{"formula": "ReCs2I2Br4", "sg": "I4/mmm, #139", "xc": "r2SCAN+rVV10", "hole eff. mass (ab plane) [mₑ]": 2.7, "c-axis hole effective mass [mₑ]": 2.2}
{"formula": "Al9Pd2Sr", "sg": "P6/mmm, #191", "xc": "DFT-r2SCAN", "unsigned quadrupole coupling constant (QCC) of Pd [MHz]": 53.9, "position of the highest-frequency peak in the palladium NQR spectrum [MHz]": 16.2}
{"formula": "ZrHf2MgN4", "sg": "Imma, #74", "xc": "DFT-r2SCAN", "average Bader volume of Mg [Å³]": 4.8, "average Bader volume of Hf [Å³]": 10.8, "average Bader volume of Zr [Å³]": 11.3, "average Bader volume of N [Å³]": 13.5}
{"formula": "HfTe5", "sg": "Cmcm, #63", "xc": "r2SCAN + SOC", "remark": "The undoped crystal's own electrons and holes change the coefficient by 10 μV/K or more up to 10¹⁹ per cm³ at 300 K, up to 10²⁰ at 600 K and up to 10²⁰ at 900 K, and the second set's often at heavier doping and lower temperature too. Those values, of which some even have their sign reversed, hang on the gap, and on giving electrons and holes the same relaxation time. r2SCAN can close a real gap. HSE06 gives these bands a gap of 0.06 eV", "intrinsic S_aa(300 K) [μV K⁻¹]": -31, "intrinsic S_aa(600 K) [μV K⁻¹]": -22, "intrinsic S_aa(900 K) [μV K⁻¹]": -5, "Seebeck coefficient S_b of the undoped material at 300 K [μV K⁻¹]": -233, "Seebeck coefficient S_b of the undoped material at 600 K [μV K⁻¹]": -229, "Seebeck coefficient S_b of the undoped material at 900 K [μV K⁻¹]": -185}
{"formula": "PbSO3", "sg": "P21/m", "xc": "r2SCAN shifted to the HSE06 gap + SOC", "threshold energy for direct absorption of 1 per micrometer [eV]": 3.86, "calculated optical absorption onset relative to E_g [eV]": 0.00, "threshold energy for direct absorption of 10 per micrometer [eV]": 4.30, "α_dir(589 nm) [per μm]": 0.00, "photovoltaic efficiency limit of a 0.5 μm film from direct optical transitions [%]": 0.1}
{"formula": "Sn(101) [I4_1/amd]/ZrPtGe(001) [Pnma]", "xc": "r2SCAN+rVV10", "work of separation W_sep [J/m^2]": 2.26, "smallest cross-interface atomic separation [Å]": 2.64, "contact potential [eV]": -0.650}
{"formula": "Sn(S0.936O0.064)2", "sg": "P-3m1, #164", "case": "random solid solution", "xc": "r2SCAN+rVV10", "average volume per atom [Å3/atom]": 22.7}
{"formula": "AuPdScY", "sg": "Amm2, #38", "xc": "DFT-r2SCAN", "imaginary dielectric function ε_2 (interband only) at 0.5 eV": 81, "imaginary dielectric function ε_2 (interband only) at 0.75 eV": 59, "imaginary dielectric function ε_2 (interband only) at 1 eV": 31, "imaginary dielectric function ε_2 (interband only) at 1.25 eV": 25, "imaginary dielectric function ε_2 (interband only) at 1.5 eV": 16, "imaginary dielectric function ε_2 (interband only) at 2 eV": 14}
{"formula": "CaCePt4", "sg": "F-43m", "xc": "DFT-r2SCAN", "Ce-projected spin moment magnitude from a calculation with spin-orbit coupling [μ_B]": 0.88}
{"formula": "Bi2In2Cs", "sg": "I4/mmm, #139", "xc": "r2SCAN+rVV10", "In 5s projected DOS at the Fermi level (states/eV per In atom)": 0.15, "In 5p projected DOS at the Fermi level (states/eV per In atom)": 0.10, "Bi 6s projected DOS at the Fermi level (states/eV per Bi atom)": 0.009, "Bi 6p projected DOS at the Fermi level (states/eV per Bi atom)": 0.13}
{"formula": "TaCrS4", "sg": "P2/m, #10", "xc": "r2SCAN+rVV10", "minimum chromium–sulfur bond distance d_min [Å]": 2.40, "minimum tantalum–sulfur bond distance d_min [Å]": 2.42}
{"formula": "Au2Mn3Ca", "sg": "P6/mmm, #191", "xc": "DFT-r2SCAN", "shear modulus G [GPa]": 39, "Young's modulus [GPa]": 100}
{"formula": "AgKO2", "sg": "Pmmm, #47", "xc": "DFT-r2SCAN", "VB1–VB2 splitting [eV]": 0.94}
{"formula": "glassy Hf0.65Ta0.26Si0.09O2.13", "xc": "r2SCAN with HSE06's shift", "remark": "a learned potential made the glass", "calculated optical band gap E_g from the Tauc plot [eV]": 4.986, "refractive index at a wavelength of 633 nm": 2.030}
{"formula": "BaH2", "sg": "Pnma", "xc": "DFT-r2SCAN", "√⟨u²⟩ per Cartesian component for Ba at 298 K [Å]": 0.108, "√⟨u²⟩ per Cartesian component for H at 298 K [Å]": 0.183}
{"formula": "YPt9In2", "sg": "P4/mmm", "xc": "DFT-r2SCAN", "stiffness coefficient c11 [GPa]": 278, "stiffness coefficient c12 [GPa]": 170, "stiffness coefficient c13 [GPa]": 173, "stiffness coefficient c33 [GPa]": 278, "stiffness coefficient c44 [GPa]": 87.8, "stiffness coefficient c66 [GPa]": 82.6}
{"formula": "Au4Ca2Ba", "sg": "Immm, #71", "xc": "DFT-r2SCAN", "spectral width of the hyperbolic regime [eV]": 0.00, "interband ε_2 averaged over 800–2500 nm": 24}
{"formula": "columbite-type SnO2", "xc": "DFT-r2SCAN", "lowest zone-center optical phonon frequency (negative if imaginary) [cm^-1]": 144.4}
{"formula": "NbSnBi", "sg": "Fddd", "xc": "DFT-r2SCAN", "mean Bader charge on niobium atoms [e]": 0.65, "mean Bader charge on tin atoms [e]": -0.32, "mean Bader charge on bismuth atoms [e]": -0.33}
{"formula": "NbDyO4", "sg": "I4_1/a, #88", "case": "Dy interstitial", "xc": "DFT-HSE06", "remark": "4f levels left out", "charge-state transition level (+3/+2) referenced to the VBM [eV]": 3.34, "charge-state transition level (+3/+2) under the CBM [eV]": 2.11, "charge-state transition level (+2/+1) referenced to the VBM [eV]": 3.71, "charge-state transition level (+2/+1) under the CBM [eV]": 1.74}
{"formula": "Pt3CuSn", "sg": "C2/c", "xc": "DFT-r2SCAN", "formation energy [eV/atom]": -0.30}
{"formula": "Ta(110) coating on rock salt-structured CaO(001)", "xc": "r2SCAN+rVV10", "interface spacing [Å]": 2.50}
{"formula": "LiTiO2", "sg": "P-1", "xc": "r2SCAN+U", "stiffness coefficient c44 [GPa]": 57.4, "stiffness coefficient c55 [GPa]": 60.7, "stiffness coefficient c66 [GPa]": 77.2, "stiffness coefficient c14 [GPa]": -22.8, "stiffness coefficient c15 [GPa]": -8.5, "stiffness coefficient c16 [GPa]": 10.3}
{"formula": "MgSiF6", "sg": "R-3", "xc": "DFT-r2SCAN", "calculated smallest valence-to-conduction band separation at the same k-point [eV]": 8.95}
{"formula": "NbPt2 contact on 3C-SiC(110)", "xc": "DFT-r2SCAN", "interfacial energy per unit area (γ_int) [J/m^2]": 1.83}
{"formula": "HfGa2 contact on Ga2AsP(110)", "xc": "DFT-r2SCAN", "interfacial energy per unit area (γ_int) [J/m^2]": 1.03}
{"formula": "fluorite-type SrCl2", "sg": "Fm-3m", "xc": "LAK", "remark": "without LO-TO splitting", "highest-frequency Γ mode without LO–TO splitting [cm^-1]": 191}
{"formula": "MgCaSrP2", "sg": "Cmc2_1, #36", "xc": "DFT-r2SCAN", "lowest zone-center optical phonon frequency (negative if imaginary) [cm^-1]": 91.13, "average κ_L at 300 K [W/mK]": 3.339, "mean phonon thermal conductivity κ_ph at 300 K, excluding phonon-isotope scattering [W/mK]": 3.370}
{"formula": "Bi3Ni2MnO15P3", "sg": "P-1, #2", "xc": "r2SCAN+U", "D_calc [g/cm³]": 6.22, "signed distance to the hull of all other phases (positive above) [meV atom⁻¹]": 3}
{"formula": "Hg2MgSe2S", "sg": "Cmc2_1, #36", "case": "electron transport", "xc": "HSE06 + SOC", "Seebeck coefficient S at T = 300 K and doping concentration 1e+18 cm⁻³ [μV K⁻¹]": -231, "Seebeck coefficient S at T = 300 K and doping concentration 1e+19 cm⁻³ [μV K⁻¹]": -81, "Seebeck coefficient S at T = 300 K and doping concentration 1e+20 cm⁻³ [μV K⁻¹]": -23}
{"formula": "SnSb3Te6", "sg": "Cm, #8", "xc": "r2SCAN+rVV10", "energy per unit area required to peel a layer from the bulk [meV/Å²]": 21.5, "per-atom exfoliation energy [meV atom⁻¹]": 67, "density of states D(E_F) of the free-standing layer [per eV per atom]": 0.33, "vacuum potential jump across the isolated layer [eV]": 0.02, "vertical distance between the top and bottom atoms of a layer [Å]": 7.43}
{"formula": "V3As2O9", "sg": "P4bm", "xc": "r2SCAN+U+rVV10 shifted to the HSE06 gap", "threshold energy for direct absorption of 1 per micrometer [eV]": 3.99, "calculated optical absorption onset relative to E_g [eV]": 0.28, "threshold energy for direct absorption of 10 per micrometer [eV]": 4.51, "α_dir(589 nm) [per μm]": 0.00, "photovoltaic efficiency limit of a 0.5 μm film from direct optical transitions [%]": 0.0}